When Y2RuZn16 [R3m] is calculated with r2SCAN, the reflectance at 450 nm is 56 %, the reflectance at 550 nm is 61 %, the reflectance at 633 nm is 62 % and the reflectance at 650 nm is 63 %.

When Ca3Ni4Ge4 [I-43m] is calculated with r2SCAN, the reflectance at 450 nm is 43 %, the reflectance at 550 nm is 50 %, the reflectance at 633 nm is 54 % and the reflectance at 650 nm is 54 %.

When CaLaAu2Zn2 [P-3m1] is calculated with r2SCAN, the reflectance at 450 nm is 54 %, the reflectance at 550 nm is 55 %, the reflectance at 633 nm is 60 % and the reflectance at 650 nm is 61 %.

We ran r2SCAN on Au4In3Sn [I4/mmm] and found that its reflectance at 450 nm is 86 %, its reflectance at 550 nm is 85 %, its reflectance at 633 nm is 82 % and its reflectance at 650 nm is 82 %.

We ran r2SCAN on MgZr2Au [P4mm] and found that its reflectance at 450 nm is 58 %, its reflectance at 550 nm is 61 %, its reflectance at 633 nm is 63 % and its reflectance at 650 nm is 63 %.

We ran r2SCAN on LaPdZn4 [Pmma] and found that its reflectance at 450 nm is 55 %, its reflectance at 550 nm is 60 %, its reflectance at 633 nm is 61 % and its reflectance at 650 nm is 61 %.

When Sr2BiPoO6 [P21/c] is calculated with r2SCAN, the reflectance at 450 nm is 15 %, the reflectance at 550 nm is 14 %, the reflectance at 633 nm is 10 % and the reflectance at 650 nm is 9 %.

When Na2B29 [Imm2] is calculated with r2SCAN, the reflectance at 450 nm is 26 %, the reflectance at 550 nm is 25 %, the reflectance at 633 nm is 24 % and the reflectance at 650 nm is 24 %.

When Pd3Sn [Pmmn] is calculated with r2SCAN, the reflectance at 450 nm is 52 %, the reflectance at 550 nm is 55 %, the reflectance at 633 nm is 59 % and the reflectance at 650 nm is 60 %.

We ran r2SCAN on ScNi3Zn9 [C2/m] and found that its reflectance at 450 nm is 56 %, its reflectance at 550 nm is 55 %, its reflectance at 633 nm is 57 % and its reflectance at 650 nm is 58 %.

We ran r²SCAN+rVV10 on La3Au2Sb3 [P63/mmc] and found that its reflectance at 450 nm is 44 %, its reflectance at 550 nm is 45 %, its reflectance at 633 nm is 49 % and its reflectance at 650 nm is 50 %.

When Mg4PtAu [P4/mmm] is calculated with r2SCAN, the reflectance at 450 nm is 78 %, the reflectance at 550 nm is 73 %, the reflectance at 633 nm is 77 % and the reflectance at 650 nm is 77 %.

When SrMg2Rh2B [P4/mmm] is calculated with r2SCAN, the reflectance at 450 nm is 42 %, the reflectance at 550 nm is 39 %, the reflectance at 633 nm is 39 % and the reflectance at 650 nm is 40 %.

We ran r²SCAN+rVV10 on BaNiSb2 [Cmcm] and found that its reflectance at 450 nm is 42 %, its reflectance at 550 nm is 44 %, its reflectance at 633 nm is 48 % and its reflectance at 650 nm is 50 %.

We ran r2SCAN on BaCaAg2Au2 [P-3m1] and found that its reflectance at 450 nm is 59 %, its reflectance at 550 nm is 61 %, its reflectance at 633 nm is 59 % and its reflectance at 650 nm is 59 %.

We ran r2SCAN on Ti2Al4C5 [R-3m] and found that its reflectance at 450 nm is 26 %, its reflectance at 550 nm is 31 %, its reflectance at 633 nm is 43 % and its reflectance at 650 nm is 44 %.

When Ca5Rh2Ag [I4/mcm] is calculated with r2SCAN, the reflectance at 450 nm is 52 %, the reflectance at 550 nm is 54 %, the reflectance at 633 nm is 54 % and the reflectance at 650 nm is 54 %.

We ran r2SCAN on Hf4Rh3Cu [I4/mmm] and found that its reflectance at 450 nm is 30 %, its reflectance at 550 nm is 46 %, its reflectance at 633 nm is 56 % and its reflectance at 650 nm is 58 %.

When Ta2NbAu [Cmmm] is calculated with r2SCAN, the reflectance at 450 nm is 51 %, the reflectance at 550 nm is 58 %, the reflectance at 633 nm is 67 % and the reflectance at 650 nm is 68 %.

We ran r2SCAN on Sr2PtAuGa4 [Amm2] and found that its reflectance at 450 nm is 46 %, its reflectance at 550 nm is 49 %, its reflectance at 633 nm is 58 % and its reflectance at 650 nm is 59 %.

We ran r²SCAN+rVV10 on GaSbS [Cmc21] and found that its reflectance at 450 nm is 33 %, its reflectance at 550 nm is 46 %, its reflectance at 633 nm is 57 % and its reflectance at 650 nm is 60 %.

When Sc3Pd4Ga [P4/mmm] is calculated with r2SCAN, the reflectance at 450 nm is 31 %, the reflectance at 550 nm is 36 %, the reflectance at 633 nm is 55 % and the reflectance at 650 nm is 61 %.

We ran r2SCAN on Y2Ir3Al [R-3m] and found that its reflectance at 450 nm is 54 %, its reflectance at 550 nm is 52 %, its reflectance at 633 nm is 51 % and its reflectance at 650 nm is 52 %.

We ran r²SCAN+rVV10 on LaSn2Sb [P4/mmm] and found that its reflectance at 450 nm is 63 %, its reflectance at 550 nm is 67 %, its reflectance at 633 nm is 69 % and its reflectance at 650 nm is 70 %.

When GaAl2Ge [R3m] is calculated with r2SCAN, the reflectance at 450 nm is 63 %, the reflectance at 550 nm is 64 %, the reflectance at 633 nm is 72 % and the reflectance at 650 nm is 70 %.

We ran r2SCAN on La2Pd4CuAs3 [P-4m2] and found that its reflectance at 450 nm is 44 %, its reflectance at 550 nm is 45 %, its reflectance at 633 nm is 44 % and its reflectance at 650 nm is 45 %.

We ran r2SCAN on Pt2As [C2/m] and found that its reflectance at 450 nm is 54 %, its reflectance at 550 nm is 55 %, its reflectance at 633 nm is 59 % and its reflectance at 650 nm is 59 %.

We ran r2SCAN on La5PdAu2 [Pbam] and found that its reflectance at 450 nm is 52 %, its reflectance at 550 nm is 64 %, its reflectance at 633 nm is 66 % and its reflectance at 650 nm is 66 %.

When Ca3Au4Zn2Sn2 [P-3m1] is calculated with r2SCAN, the reflectance at 450 nm is 52 %, the reflectance at 550 nm is 60 %, the reflectance at 633 nm is 66 % and the reflectance at 650 nm is 67 %.

When NbNiRhIn [F-43m] is calculated with r2SCAN, the reflectance at 450 nm is 54 %, the reflectance at 550 nm is 48 %, the reflectance at 633 nm is 53 % and the reflectance at 650 nm is 54 %.

We ran r2SCAN on Li2La2Ge3 [Cmcm] and found that its reflectance at 450 nm is 46 %, its reflectance at 550 nm is 48 %, its reflectance at 633 nm is 46 % and its reflectance at 650 nm is 45 %.

We ran r2SCAN on SrCuSn4 [P21/m] and found that its reflectance at 450 nm is 69 %, its reflectance at 550 nm is 69 %, its reflectance at 633 nm is 70 % and its reflectance at 650 nm is 70 %.